DFT (PBE) predicts that ilmenite-type magnesium metastannate has a cell volume V (hexagonal axes) of 360.4 Å³, a number of formula units Z of 6 and a volume per atom of 12.01 Å³.
r2SCAN+rVV10 predicts that CsDyZnTe$_{3}$ (#63) has a cell volume V (24 atoms) of 850.1 Å³.
r2SCAN+rVV10 predicts that CaO$_{2}$ (calcium dioxide) (#15) has a cell volume V (12 atoms) of 145.9 Å³.
r2SCAN+U+rVV10 gives (VO)$_{2}$(SO$_{4}$)$_{2}$·H$_{2}$O (#2) a cell volume V of 410.0 Å³ and a number of formula units Z of 2.
DFT (r2SCAN) predicts that EuPuF6 (Fm-3m) has a cell volume V (32 atoms) of 750.1 Å³.
DFT (PBEsol) predicts that Mn$_{2}$FePtNi$_{4}$ (#25) has a cell volume V (8 atoms) of 91.59 Å³.
r2SCAN+rVV10 predicts that Zr$_{3}$SiO (#63) has a cell volume V of 327.6 Å³ and a number of formula units Z of 4.
DFT (r2SCAN) predicts that YSn$_{4}$ (#87) has a cell volume V (10 atoms) of 259.9 Å³.
DFT (PBEsol) gives Zr$_{2}$RuGe$_{2}$ (#127) a cell volume V of 170.9 Å³ and a number of formula units Z of 2.
DFT (PBEsol) predicts that C40 TaSi2 (P6422) has a cell volume V of 128.9 Å³ and a number of formula units Z of 3.
DFT (r2SCAN) predicts that TiMoPt$_{4}$ (#47) has a cell volume V (Z = 1) of 91.20 Å³.
DFT (r2SCAN) gives CaLu$_{3}$ON$_{3}$ (#123) a cell volume V (8 atoms) of 107.4 Å³.
DFT (PBEsol) predicts that omega-phase titanium has a cell volume V of 49.17 Å³ and a number of atoms in the cell of 3.
CAM-B3LYP+SOC gives Al$_{2}$B$_{4}$As$_{3}$Sb$_{3}$ (#156) a cell volume V (12 atoms) of 226.0 Å³.
DFT (r2SCAN) predicts that Ti$_{3}$Ge (#139) has a cell volume V (Z = 2) of 129.4 Å³.
rVV10 predicts that TaCdI$_{4}$ (#12) (remark: doubtful: two programs disagree under rVV10) has a cell volume V of 425.7 Å³, a number of formula units Z of 2 and a volume per atom of 35.47 Å³.
r2SCAN+rVV10 predicts that Sn$_{2}$SeS (#26) has a cell volume V (8 atoms) of 207.6 Å³.
hybrid DFT (HSE06) gives Ba$_{4}$Al$_{6}$O$_{12}$Se (#217) a cell volume V of 867.4 Å³ and a number of formula units Z of 2.
DFT (PBEsol) gives BeCu4S4Te (R3m) a cell volume V (hexagonal axes, Z = 3) of 523.7 Å³.
PBE+D2 predicts that Al$_{3}$SbAs$_{2}$ (#156) has a cell volume V (Z = 1) of 146.8 Å³.
DFT (PBEsol) predicts that MgZn2SnSe4 (I-42m) has a cell volume V (16 atoms) of 425.8 Å³.
DFT (PBE) predicts that Ir (iridium) has a cell volume V (4 atoms) of 57.85 Å³.
r2SCAN+U+rVV10 predicts that InCrF$_{3}$ (#2) has a cell volume V (10 atoms) of 154.7 Å³ and a volume per atom of 15.47 Å³.
DFT (r2SCAN) predicts that La2Pd2O5 (P42/m) has a cell volume V (Z = 2) of 253.3 Å³ and a volume per atom of 14.07 Å³.